First-principles data

Calculations on zirconium disulfide (space group Fd-3m, No. 227) with DFT (r2SCAN) yield a unit-cell volume (48 atoms) of 1146 Å³ and a volume per atom of 23.88 Å³.
With MACE-MPA-0 (machine-learned potential), we obtain for clinoenstatite (magnesium metasilicate) a unit-cell volume of 433.4 Å³, a number of atoms in the cell of 40 and a volume per atom of 10.84 Å³.
With hybrid DFT (HSE06), we obtain for Sn2InN (space group R3m, No. 160) a unit-cell volume (hexagonal axes, 12 atoms) of 252.5 Å³ and a volume per atom of 21.04 Å³.
With PET-OMat-S (machine-learned potential), we obtain for AlGaPAs (space group Fmm2, No. 42) a unit-cell volume (64 atoms) of 1421 Å³.
With MACE-MPA-0 (machine-learned potential), we obtain for half-Heusler ErNiBi a unit-cell volume (Z = 4) of 269.9 Å³ and a volume per atom of 22.49 Å³.
With DFT (r2SCAN), we obtain for Cs2LiTaS4 (space group C2, No. 5) a unit-cell volume of 524.2 Å³ and a number of atoms in the cell of 16.
Calculations on W2MoGeSi5 (space group Cm, No. 8) with LAK yield a unit-cell volume of 248.8 Å³, a number of formula units Z of 2 and a volume per atom of 13.82 Å³.
With DFT (r2SCAN), we obtain for YZrAs2 (space group R-3m, No. 166) a unit-cell volume (hexagonal axes) of 266.8 Å³, a number of atoms in the cell of 12 and a volume per atom of 22.23 Å³.
With optPBE-vdW, we obtain for Ta3Si4 (space group I4/mmm, No. 139) a unit-cell volume of 218.6 Å³ and a number of formula units Z of 2.
With DFT (r2SCAN), we obtain for karrooite (MgTi2O5) (space group Cmcm) a unit-cell volume of 363.8 Å³ and a number of atoms in the cell of 32.
With DFT (r2SCAN), we obtain for CmCd3O4 (space group Pm-3m, No. 221) a unit-cell volume (8 atoms) of 115.0 Å³.
With HISS, we obtain for PdNiGe (space group P4/nmm, No. 129) a unit-cell volume (6 atoms) of 79.15 Å³.
Calculations on CdZn2O3 (space group Imm2, No. 44) with DFT-PBE yield a unit-cell volume (12 atoms) of 163.7 Å³.
With DFT (r2SCAN), we obtain for Ba3RaF8 (space group Pm-3m, No. 221) a unit-cell volume of 243.4 Å³ and a number of formula units Z of 1.
Calculations on ZnBi2TiO6 (space group R3, No. 146) with r2SCAN+D3(BJ)-ATM yield a unit-cell volume (hexagonal axes, 30 atoms) of 378.5 Å³ and a volume per atom of 12.62 Å³.
Calculations on BaZrCu (space group P4/nmm) with DFT (r2SCAN) yield a unit-cell volume of 165.9 Å³ and a number of formula units Z of 2.
Calculations on In2CO (space group R3m) with DFT-PBE yield a unit-cell volume (hexagonal axes, 12 atoms) of 205.5 Å³ and a volume per atom of 17.13 Å³.
Calculations on AlCu (space group Cm, No. 8) with DFT (r2SCAN) yield a unit-cell volume of 157.5 Å³ and a number of formula units Z of 6.
Calculations on EuNi5H4 (space group Cmmm, No. 65) with DFT (r2SCAN) yield a unit-cell volume (Z = 2) of 186.4 Å³.
Calculations on ZnCd2S2Te (space group Cm) with hybrid DFT (HSE06) yield a unit-cell volume (12 atoms) of 316.1 Å³ and a volume per atom of 26.34 Å³.
Calculations on Cs4Pu3Si4O17 (space group P1) with r2SCAN+U yield a unit-cell volume of 492.8 Å³ and a number of atoms in the cell of 28.
With AM05, we obtain for WCSi (space group I4mm, No. 107) a unit-cell volume (Z = 2) of 69.90 Å³ and a volume per atom of 11.65 Å³.
With HSE06+D3(BJ), we obtain for selenium (space group R-3m, No. 166) a unit-cell volume (hexagonal axes, 6 atoms) of 144.0 Å³ and a volume per atom of 24.00 Å³.
Calculations on dimolybdenum nitride (space group R-3m, No. 166) with LAK yield a unit-cell volume (hexagonal axes, 9 atoms) of 111.4 Å³.